Calculated properties

MoP2 (Cmc21)
functional: r2SCAN
phonon free energy at 50 K: 56 meV/atom
phonon free energy at 100 K: 55 meV/atom
phonon free energy at 200 K: 47 meV/atom
phonon free energy at 298 K: 31 meV/atom
phonon free energy at 600 K: -57 meV/atom
phonon free energy at 1000 K: -230 meV/atom

SrFe2I8 (C2/m)
functional: r2SCAN+U+rVV10
antiferromagnetic-to-paramagnetic transition temperature: 37 K
magnetic transition temperature from mean-field theory (MFT): 67 K
θCW: -103 K
bandwidth of the spin-wave dispersion: 8.2 meV
max. magnon speed: 4.1 km s⁻¹
lowest spin-wave speed c_min: 1.8 km s⁻¹

TcBr3 (Pmmn)
functional: r2SCAN+rVV10
phonon cut-off frequency ν_max: 274 cm^-1
average phonon wavenumber: 143 cm^-1
TD derived from the average phonon frequency: 274 K
largest frequency gap in the phonon band structure: 0 cm^-1
vibrational zero-point energy: 26.6 meV/atom
specific heat at constant volume at 298 K: 0.281 J/g·K

SrPt₂Au₃ (P6/mmm, hexagonal)
functional: r2SCAN
optical absorption per unit volume of a small spherical particle in water between 400 and 700 nm: 20 μm²/μm³
optical absorption per unit volume of a small spherical particle in water between 700 and 1350 nm: 5.8 μm²/μm³

Ti₅Ni₄P₄ (I4/m, tetragonal)
functional: r2SCAN
interband ε2 at 0.5 eV: 69
interband ε2 at 0.75 eV: 42
interband ε2 at 1 eV: 33
interband ε2 at 1.25 eV: 29
interband ε2 at 1.5 eV: 22
interband ε2 at 2 eV: 17

Ge₃Te₂Se (C2/m, monoclinic)
functional: r2SCAN + spin-orbit coupling
remark: The undoped crystal's own electrons and holes change the coefficient by 10 μV/K or more up to 10¹⁸ per cm³ at 300 K, up to 10¹⁹ at 600 K and up to 10²⁰ at 900 K, and the second set's often at heavier doping and lower temperature too. Those values hang on the gap, and on giving electrons and holes the same relaxation time. r2SCAN usually makes a gap too narrow. HSE06 gives these bands a gap of 0.31 eV
thermoelectric power of the undoped crystal at 300 K with density-of-states scattering: 170 μV K⁻¹
thermoelectric power of the undoped crystal at 600 K with density-of-states scattering: 97 μV K⁻¹
thermoelectric power of the undoped crystal at 900 K with density-of-states scattering: 66 μV K⁻¹

Cd2PtSSe2 (P-3m1)
functional: PET-OMAD-S (machine-learned potential)
remark: without LO-TO splitting
highest phonon wavenumber at q = 0 (without LO–TO splitting): 190 cm^-1

CsCuHg₅As₄Te₄Se₈ (I4̄, tetragonal)
functional: an optimally tuned hybrid (PBE-based)
tuned fraction of short-range exact exchange: 25.2 %
second central moment of the Wannier function used in the tuning procedure: 3.69 Å²

elpasolite Rb₂KFeF₆
functional: r2SCAN+U shifted to the HSE06 gap
long-wavelength index of refraction: 1.45
ε_inf: 2.11
refractive index at 589 nm: 1.46
Abbe's number: 69
direct absorption edge (α = 1 μm⁻¹): 6.74 eV
theoretical absorption onset energy minus bandgap: 1.44 eV

KScO₂ (R3̄m, rhombohedral), potassium antisite on the scandium site (KSc)
functional: r2SCAN with HSE06 band edges
remark: further charges may be stable
(-1/-2) CTL above the VBM: 1.70 eV
(-1/-2) CTL below the CBM: 3.66 eV

orthorhombic AlInN₂(100) [wurtzite (11-20)] deposited on cubic PbS(110)
functional: r2SCAN+rVV10
separation work: 1.00 J/m2
closest atomic contact across the interface: 2.32 Å
potential step due to the interface dipole: 0.03 eV

Mg₂Ir₂Zn (I4/mmm, tetragonal)
functional: r2SCAN
mass density: 10.86 g cm⁻³
energy relative to competing phases: 118 meV/atom
cohesive energy (E_coh): 4.10 eV/atom
N(EF): 0.32 per eV per atom

Ag₂HgGeTeSe₃ (Cm, monoclinic)
functional: HSE06
theoretical minimum vertical gap between the valence and conduction bands: 0.39 eV
theoretical band gap in the presence of spin-orbit coupling: 0.33 eV
theoretical SOC-corrected minimum direct gap: 0.33 eV

(112̄0) KGeO₆I surface (P312, trigonal), 7.6 Å thick
functional: TM
surface EA: 5.09 eV

Ni6Zn5Ga (P2/m)
functional: r2SCAN
bare plasma frequency ωpl: 6.12 eV
rms Fermi velocity ⟨v_F²⟩^(1/2): 7.68 ×10⁵ m/s
resistivity–mean free path product (ρλ): 10.6 ×10⁻¹⁶ Ω m²
minimum plasma energy ħω_p: 5.16 eV
maximum Drude plasma frequency: 7.69 eV
ρλ along the most favorable axis: 6.90 ×10⁻¹⁶ Ω m²

Sc₃Mg₂In (P3̄m1, trigonal)
functional: r2SCAN
maximum spin moment within an atomic sphere: 0.20 μ_B